Calculated properties

Compound	Space group	Theory	Plasma frequency [eV]	Rms Fermi velocity [×10⁵ m/s]	Resistivity times mean free path [×10⁻¹⁶ Ω m²]	Lowest plasma frequency [eV]	Highest plasma frequency [eV]	Resistivity times mean free path along best axis [×10⁻¹⁶ Ω m²]
Cu₂AuZn₅	Fmmm, No. 69	r²SCAN	8.51	13.0	9.15	8.26	8.70	9.05
HfCuGe	P6₃/mmc, No. 194	r²SCAN	4.32	5.96	15.9	3.59	5.49	10.4
WIr	P4/mmm, No. 123	r²SCAN	7.34	8.83	8.32	6.74	7.62	7.61
BaPt₂SnAs	P2₁/m, No. 11	r²SCAN	4.04	6.10	19.9	2.32	4.94	13.6